Computed values

r2SCAN+rVV10 predicts that BaRuSn (P4/nmm) has a volume of the unit cell (Z = 2) of 170.5 Å³ and a volume per atom of 28.41 Å³.

MACE-MPA-0 (machine-learned potential) gives LaYMn$_2$Co$_2$P$_4$ (C222) a volume of the unit cell (20 atoms) of 295.4 Å³ and a volume per atom of 14.77 Å³.

PBE+D3 gives Ta$_4$AlC$_3$ MAX phase a unit-cell volume (16 atoms) of 200.8 Å³.

LDA predicts that HgAlGaSe$_2$ (C2/m) has a unit cell volume of 513.2 Å³, a number of atoms in the cell of 20 and a volume per atom of 25.66 Å³.

WC predicts that chalcopyrite CuTlSe$_2$ has a unit cell volume of 416.5 Å³, a number of atoms in the cell of 16 and a volume per atom of 26.03 Å³.

r²SCAN gives ordered BaGe$_{0.5}$Si$_{0.5}$ (Amm2) a conventional cell volume of 518.1 Å³ and a number of atoms in the cell of 16.

LDA gives Pb$_2$AlNbO$_6$ (Fm-3m) a cell volume of 464.9 Å³ and a number of formula units Z of 4.

PET-MAD-S 1.6 (machine-learned potential) predicts that Pb$_8$Se$_5$STe$_2$ (F222) has a unit cell volume of 1962 Å³ and a number of formula units Z of 4.

r²SCAN gives Ba$_2$IrAgC (P4/mmm) a cell volume V (5 atoms) of 133.3 Å³.

LAK predicts that HoRh (Pm-3m) has a unit cell volume (Z = 1) of 40.80 Å³.

optB88-vdW gives Mg2YAu2 (I4/mmm) a conventional cell volume of 214.4 Å³, a number of formula units Z of 2 and a volume per atom of 21.44 Å³.

HSE gives Ag$_3$SbO$_4$ (P4$_1$22) a unit cell volume of 452.2 Å³ and a number of formula units Z of 4.

MACE-MPA-0 (machine-learned potential) gives Ta2O5 (I4/mmm) a unit cell volume of 265.5 Å³ and a number of atoms in the cell of 14.

WC gives Ru$_2$NiAl$_3$ (P-3m1) a cell volume V (Z = 1) of 76.67 Å³.

r²SCAN gives Ba$_2$NiRuTe$_6$ (P2$_1$) a unit cell volume (80 atoms) of 2554 Å³.

MACE-MPA-0+D3(BJ) (machine-learned potential) predicts that Mg$_2$Zn$_4$Se$_3$Te$_3$ (P3m1) has a unit cell volume (12 atoms) of 322.1 Å³ and a volume per atom of 26.84 Å³.

r²SCAN gives CsCaAuHg3 (P6/mmm) a cell volume V of 377.9 Å³, a number of atoms in the cell of 12 and a volume per atom of 31.49 Å³.

GGA-PBE gives Sc$_6$AlN$_7$ (Immm) a unit-cell volume (28 atoms) of 311.9 Å³ and a volume per atom of 11.14 Å³.

PBE+U predicts that Cs$_2$Fe$_3$ZrF$_{12}$ (C2/m) has a volume of the unit cell of 661.0 Å³ and a number of atoms in the cell of 36.

PET-OMat-S (machine-learned potential) gives CsLaSi$_4$ (Pmmm) a unit cell volume (Z = 1) of 170.8 Å³.

PBE+U gives Tl$_3$NiF$_6$ (Fm-3m) a conventional cell volume (40 atoms) of 692.0 Å³.

r2SCAN+rVV10 gives BaSrAuN (Cmcm) a volume of the unit cell (Z = 4) of 398.9 Å³.

r²SCAN predicts that KNa$_2$HSe$_2$ (P6$_3$mc) has a volume of the conventional unit cell of 313.7 Å³ and a number of formula units Z of 2.

GGA-PBEsol gives In$_5$NAsPSb$_2$ (Pm) a volume of the unit cell of 545.1 Å³ and a number of formula units Z of 2.

HSE03 predicts that Ti$_4$RhAl$_3$ (P1) has a volume of the unit cell (Z = 1) of 126.7 Å³.

LDA gives ordered Si$_{0.5}$Sn$_{0.5}$ (P6$_3$mc) a volume of the unit cell of 103.4 Å³ and a number of atoms in the cell of 4.

SevenNet-0 (machine-learned potential) gives ordered CuIn$_{0.5}$Ga$_{0.5}$O$_2$ (P-3m1) a unit cell volume of 102.3 Å³ and a number of atoms in the cell of 8.

GGA-PBEsol gives CdZn$_2$O$_3$ (R3) a cell volume V (hexagonal axes, Z = 6) of 472.0 Å³ and a volume per atom of 13.11 Å³.

r2SCAN+rVV10 predicts that LaHfSbO$_6$ (P312) has a unit-cell volume of 128.6 Å³ and a number of formula units Z of 1.

MACE-MPA-0 (machine-learned potential) gives In4PAs2Sb (Cm) a unit cell volume (16 atoms) of 485.3 Å³.

PBE+U gives CuFeW$_2$O$_8$ (C2/c) a unit cell volume (48 atoms) of 558.2 Å³.

r2SCAN+D3(BJ) predicts that Rh$_3$P$_3$I$_5$Cl (P31m) has a cell volume V (Z = 1) of 298.1 Å³.